formula & space group & lab value & method & remark & result \\
\hline
non-crystalline Si0.66B0.19Ge0.15O1.905 & - & - & r2SCAN+rVV10 & a learned potential made the glass; the cells have voids & longitudinal speed of sound 4.75 km/s; transverse speed of sound 2.77 km/s \\
BaIrO3 & Pm-3m & BaIrO3 (3C): Debye temperature 335 K (calorimetric, low-temperature specific heat) & r2SCAN+D4 & - & longitudinal speed of sound 5.43 km/s; transverse speed of sound 2.83 km/s; Debye temperature 401 K \\